Pt<sub>3</sub>Rh (P-6m2), on the lattice of Pt3Au
functional: WC
DOS near E<sub>F</sub> (about ±0.2 eV): 1.974 states/eV per atom
average v<sub>F</sub>: 2.885 10⁵ m/s
max. atomic spin moment m<sub>s</sub>: 0.001 Bohr magnetons